Computed values

Task: estimate the r2SCAN with HSE06 band edges result for a vacancy on the O sublattice in orthorhombic Rb2MoO2F4 (Ama2) (remark: further charges may be stable).
Answer: ZPL (e⁻ capture at q = +2) 3.59 eV, reorganization energy for electron capture by the q = +2 defect 1.38 eV, mean phonon energy ħω for electron capture at q = +2 61 meV, lower-bound Huang-Rhys factor for capture of an electron by the defect with charge +2 22.8, classical electron capture barrier for charge state +2 0.88 eV and PL peak position for radiative electron capture by the +2 charge state 2.21 eV

Q: What does r2SCAN give for hexagonal Sc3ZnO (P63/m)?
A: The Re εr at 633 nm wavelength is 4.8 and the ε2 at 633 nm is 14.

Q: What does r2SCAN give for orthorhombic barium (Cmcm)?
A: The EFG asymmetry parameter η at the Ba site is 0.23.

Q: What does SG4 give for BaPbSe2 (P63/mmc) (remark: without LO-TO splitting)?
A: The highest phonon wavenumber at q = 0 (without LO–TO splitting) is 167 cm-1.

Task: estimate the SevenNet-0 (machine-learned potential) result for monoclinic Si6CSn2Ge3 (C2) (under biaxial strain of +1.6% in the (001) plane) (remark: without LO-TO splitting).
Answer: highest phonon wavenumber at q = 0 (without LO–TO splitting) 560 cm-1

Q: What does r2SCAN give for cubic SRO?
A: The EFG Vzz (Sr) is 0.00 ×10²¹ V/m², the EFG Vzz (Ru) is 0.00 ×10²¹ V/m², the EFG Vzz (O) is 10.4 ×10²¹ V/m², the EFG asymmetry parameter η at the O site is 0.00, the O NQCC (absolute value) is 6.47 MHz and the frequency of the uppermost O NQR line is 1.94 MHz.

Task: estimate the PET-OMat-S (machine-learned potential) result for hexagonal Sr2ZnAgP2 (P-6m2).
Answer: bulk modulus B 53 GPa

Task: estimate the r2SCAN+rVV10 with HSE06 band edges result for H in an interstitial position in vacancy-ordered double perovskite cesium tellurium iodide (remark: further charges may be stable).
Answer: spectral width of the emission at T = 300 K (h⁺ capture, initial q = 0) 0.36 eV

Task: estimate the r2SCAN result for orthorhombic Ba4InReO8 (Cmmm).
Answer: slope of Eg versus pressure 0.6 meV/GPa, calculated band gap volume deformation potential -0.07 eV, calculated V(∂Eg^dir/∂V) -0.39 eV, log-log slope of magnetic moment versus volume 0.12 and inverse volume compressibility 108 GPa

Q: What does r2SCAN give for monoclinic Cu3Ti2Nb2O12 (C2/m)?
A: The mean atomic volume is 10.8 Å3/atom.

Q: What does r2SCAN shifted to the HSE06 gap give for monoclinic LuY15O24 (C2)?
A: The E_onset (direct absorption, α = 1/μm) is 5.72 eV, the calculated energy difference ΔE (absorption onset minus band gap) is 0.10 eV, the E_onset (direct absorption, α = 10/μm) is 6.49 eV, the optical absorption coefficient for vertical transitions at a wavelength of 589 nm is 0.00 per μm and the theoretical maximum power conversion efficiency of a 0.5 μm thick solar cell from direct absorption is 0.0 %.

Task: estimate the r2SCAN result for La2Pd3AuSn2 (P3m1).
Answer: calculated electronic band gap Eg with SOC included 0.00 eV